Simulation summary

GGA-PBEsol run on Al5 N2 P3 in R3m finished: conventional cell volume (hexagonal axes) = 482.3 Å³, number of formula units Z = 3
GGA-PBE run on InAlO3 in Cm finished: volume of the unit cell = 233.1 Å³, number of formula units Z = 4
r²SCAN run on Ga12 V1 in Im-3 (remark: doubtful) finished: unit-cell volume (26 atoms) = 437.1 Å³
GGA-PBE run on Cd3 Mg1 in Pm-3m finished: cell volume = 88.46 Å³, number of formula units Z = 1
r²SCAN+rVV10 run on C1 Fe2 Sc2 Sn2 in C2/m finished: unit cell volume = 237.9 Å³, number of atoms in the cell = 14
r²SCAN-L run on C1 Hf4 N3 in P-3m1 finished: volume of the unit cell (Z = 1) = 94.70 Å³
r²SCAN+rVV10 run on K2PdBi in Cmcm finished: conventional cell volume = 517.9 Å³, number of formula units Z = 4
GFN1-xTB (tight binding) run on Mo4 S1 Se7 in Cm (remark: doubtful: it relaxed to a cell whose proportions differ from the given one's by over 8%) finished: unit cell volume = 479.1 Å³, number of formula units Z = 2, volume per atom = 19.96 Å³
PET-MAD-S 1.6 (machine-learned potential) run on Hg1 Se2 in Pa-3 finished: volume of the unit cell = 313.0 Å³, number of atoms in the cell = 12
GGA-PBEsol run on In1 Sb1 finished: conventional cell volume (Z = 4) = 277.4 Å³
HSEsol run on Dy2 Li1 Nb1 O6 in R3 finished: volume of the unit cell (hexagonal axes) = 373.2 Å³, number of atoms in the cell = 30
HSE run on Al1 As3 Ga3 Sb1 in R3m finished: cell volume V (hexagonal axes, 24 atoms) = 585.8 Å³
r²SCAN-L run on Co4 Mo1 Ta5 in P4/mmm finished: cell volume (10 atoms) = 146.8 Å³
r²SCAN run on Ge1 La3 Ru1 in Pm finished: unit-cell volume = 284.2 Å³, number of atoms in the cell = 10, volume per atom = 28.42 Å³
LDA run on Cu1 La1 Y1 Zn1 in F-43m finished: cell volume = 349.9 Å³, number of atoms in the cell = 16
r²SCAN+rVV10 run on Fe3 O6 Ti1 in R3 finished: cell volume (hexagonal axes, 30 atoms) = 301.8 Å³
GGA-PBE run on Co1 O1 Pt1 Se1 in R3m finished: unit cell volume (hexagonal axes, 12 atoms) = 171.1 Å³
r²SCAN run on As1 V1 in P-6m2 finished: unit cell volume (Z = 1) = 29.98 Å³
PBE+D3(BJ) run on NbMo3Se8 in Imm2 finished: unit cell volume (Z = 2) = 479.2 Å³
SevenNet-0 (machine-learned potential) run on Hg2Cd3S4Te in R3m finished: unit cell volume (hexagonal axes) = 848.9 Å³, number of atoms in the cell = 30
r²SCAN run on Ca1 Co4 Nd2 Sr1 in Pm finished: unit-cell volume = 208.9 Å³, number of formula units Z = 1, volume per atom = 26.11 Å³
HSE run on Mg1 Pt6 Ta1 in Cmmm finished: conventional cell volume = 246.5 Å³, number of atoms in the cell = 16
r²SCAN run on Ca1 Sn1 Sr1 in F-43m finished: unit cell volume = 472.4 Å³, number of atoms in the cell = 12
GGA-PBEsol run on VP2O7 in P21/c finished: conventional cell volume = 523.7 Å³, number of formula units Z = 4